Simulation summary

a learned potential, on slabs that it relaxed and DFT didn't run on Li2SiS3 (Cmc2_1) finished: mean surface energy of the equilibrium shape, from slabs that a learned potential relaxed and DFT didn't = 0.50 J/m², share of the equilibrium shape on its main form of face, from slabs that a learned potential relaxed and DFT didn't = 38 %, flatness of the equilibrium shape, from slabs that a learned potential relaxed and DFT didn't = 1.27, elongation of the equilibrium shape, from slabs that a learned potential relaxed and DFT didn't = 1.26, sphericity of the equilibrium shape, from slabs that a learned potential relaxed and DFT didn't = 0.87
a learned potential, on slabs that it relaxed and DFT didn't run on rock-salt ScSb (Fm-3m) finished: mean surface energy of the equilibrium shape, from slabs that a learned potential relaxed and DFT didn't = 0.75 J/m², share of the equilibrium shape on its main form of face, from slabs that a learned potential relaxed and DFT didn't = 100 %, flatness of the equilibrium shape, from slabs that a learned potential relaxed and DFT didn't = 1, elongation of the equilibrium shape, from slabs that a learned potential relaxed and DFT didn't = 1, sphericity of the equilibrium shape, from slabs that a learned potential relaxed and DFT didn't = 0.81